Simulation summary

CuInSeS [Cc, #9], interstitial H atom, at the chemical potential limit most favorable to the defect by r2SCAN with HSE06 band edges -> energy of formation for net charge +1 with the electron chemical potential at the VBM 0.88 eV, energy of formation for net charge 0 with the electron chemical potential at the VBM 1.88 eV, energy of formation for net charge -1 with the electron chemical potential at the VBM 3.00 eV
CoCl2·H2O [Pna21, #33] by r2SCAN+U+rVV10 -> ∂E_g/∂p -26.4 meV/GPa, calculated V(dE_g/dV) 0.80 eV, calculated change in the smallest direct energy gap per unit volumetric strain 0.17 eV, d ln M/d ln V 0.00, B 30.3 GPa